First-principles data

Task: estimate the r2SCAN shifted to the HSE06 gap result for PtInF₆ [P1̄].
Answer: photon energy hν at the 1 per micron onset of direct absorption 3.13 eV, computed absorption edge offset above E_g 0.32 eV, photon energy hν at the 10 per micron onset of direct absorption 4.51 eV, linear absorption coefficient (direct transitions, 589 nm) 0.00 per μm and theoretical maximum power conversion efficiency of a 0.5 μm thick solar cell from direct absorption 3.4 %

Task: estimate the r2SCAN+rVV10 shifted to the HSE06 gap result for C₁₂H₁₂BN₈O₄PbRe [P1̄].
Answer: photon energy hν at the 1 per micron onset of direct absorption 4.49 eV, computed absorption edge offset above E_g 0.21 eV, photon energy hν at the 10 per micron onset of direct absorption 5.20 eV, linear absorption coefficient (direct transitions, 589 nm) 0.00 per μm and theoretical maximum power conversion efficiency of a 0.5 μm thick solar cell from direct absorption 0.0 %

Task: estimate the r2SCAN shifted to the HSE06 gap result for K₃YIn₂O₆ [C2/m].
Answer: photon energy hν at the 1 per micron onset of direct absorption 4.36 eV, computed absorption edge offset above E_g 0.29 eV, photon energy hν at the 10 per micron onset of direct absorption 4.97 eV, linear absorption coefficient (direct transitions, 589 nm) 0.00 per μm and theoretical maximum power conversion efficiency of a 0.5 μm thick solar cell from direct absorption 0.0 %

Task: estimate the r2SCAN+rVV10 shifted to the HSE06 gap result for C6H14CuO8 [P21/c].
Answer: photon energy hν at the 1 per micron onset of direct absorption 5.65 eV, computed absorption edge offset above E_g 1.25 eV, photon energy hν at the 10 per micron onset of direct absorption 6.25 eV, linear absorption coefficient (direct transitions, 589 nm) 0.00 per μm and theoretical maximum power conversion efficiency of a 0.5 μm thick solar cell from direct absorption 0.0 %

Q: What does r2SCAN shifted to the HSE06 gap give for NaTl(BF₄)₂ [P3̄]?
A: The photon energy hν at the 1 per micron onset of direct absorption is 7.61 eV, the computed absorption edge offset above E_g is 0.17 eV, the photon energy hν at the 10 per micron onset of direct absorption is 7.62 eV, the linear absorption coefficient (direct transitions, 589 nm) is 0.00 per μm and the theoretical maximum power conversion efficiency of a 0.5 μm thick solar cell from direct absorption is 0.0 %.

Q: What does r2SCAN+rVV10 shifted to the HSE06 gap give for NaInPaBr₆ [P3̄1c]?
A: The photon energy hν at the 1 per micron onset of direct absorption is 4.32 eV, the computed absorption edge offset above E_g is 1.19 eV, the photon energy hν at the 10 per micron onset of direct absorption is 4.56 eV, the linear absorption coefficient (direct transitions, 589 nm) is 0.00 per μm and the theoretical maximum power conversion efficiency of a 0.5 μm thick solar cell from direct absorption is 0.4 %.

Task: estimate the r2SCAN shifted to the HSE06 gap result for AcMgPuO₆ [P312].
Answer: photon energy hν at the 1 per micron onset of direct absorption 3.01 eV, computed absorption edge offset above E_g 0.07 eV, photon energy hν at the 10 per micron onset of direct absorption 3.42 eV, linear absorption coefficient (direct transitions, 589 nm) 0.00 per μm and theoretical maximum power conversion efficiency of a 0.5 μm thick solar cell from direct absorption 4.4 %

Q: What does r2SCAN shifted to the HSE06 gap give for LiBa3RuO6 [R-3c]?
A: The photon energy hν at the 1 per micron onset of direct absorption is 2.91 eV, the computed absorption edge offset above E_g is 0.00 eV, the photon energy hν at the 10 per micron onset of direct absorption is 3.00 eV, the linear absorption coefficient (direct transitions, 589 nm) is 0.00 per μm and the theoretical maximum power conversion efficiency of a 0.5 μm thick solar cell from direct absorption is 4.4 %.

Task: estimate the r2SCAN+rVV10 shifted to the HSE06 gap result for K₂Sc₂TeS₆ [C2/m].
Answer: photon energy hν at the 1 per micron onset of direct absorption 2.96 eV, computed absorption edge offset above E_g 0.03 eV, photon energy hν at the 10 per micron onset of direct absorption 2.98 eV, linear absorption coefficient (direct transitions, 589 nm) 0.00 per μm and theoretical maximum power conversion efficiency of a 0.5 μm thick solar cell from direct absorption 5.1 %

Task: estimate the r2SCAN+rVV10 shifted to the HSE06 gap result for Ba₄In₂O₇ [Cmcm].
Answer: photon energy hν at the 1 per micron onset of direct absorption 3.06 eV, computed absorption edge offset above E_g 0.18 eV, photon energy hν at the 10 per micron onset of direct absorption 4.34 eV, linear absorption coefficient (direct transitions, 589 nm) 0.00 per μm and theoretical maximum power conversion efficiency of a 0.5 μm thick solar cell from direct absorption 3.6 %

Task: estimate the r2SCAN+U+rVV10 shifted to the HSE06 gap result for C₂H₁₀CrN₂O₄ [P2₁2₁2₁].
Answer: photon energy hν at the 1 per micron onset of direct absorption 4.77 eV, computed absorption edge offset above E_g 0.01 eV, photon energy hν at the 10 per micron onset of direct absorption 4.78 eV, linear absorption coefficient (direct transitions, 589 nm) 0.00 per μm and theoretical maximum power conversion efficiency of a 0.5 μm thick solar cell from direct absorption 0.0 %

Q: What does r2SCAN+U+rVV10 shifted to the HSE06 gap give for CsFeCl₄ [Pnma]?
A: The photon energy hν at the 1 per micron onset of direct absorption is 3.80 eV, the computed absorption edge offset above E_g is 0.09 eV, the photon energy hν at the 10 per micron onset of direct absorption is 3.95 eV, the linear absorption coefficient (direct transitions, 589 nm) is 0.00 per μm and the theoretical maximum power conversion efficiency of a 0.5 μm thick solar cell from direct absorption is 0.3 %.